Simulation summary

Q: What does DFT-LDA give for V4Co5P5 (space group I-4)?
A: The calculated E_gap is 0.51 eV.

Task: estimate the DFT (r2SCAN) result for LiTaO2F2 (space group P21/c).
Answer: calculated E_gap 4.66 eV

Task: estimate the hybrid DFT (HSE06) result for Cs2Se2O5 (space group Cm, monoclinic).
Answer: calculated E_gap 4.92 eV

Q: What does DFT (PBEsol) give for ordered Si0.5Sn0.5 (space group P63mc, hexagonal)?
A: The calculated E_gap is 0.36 eV.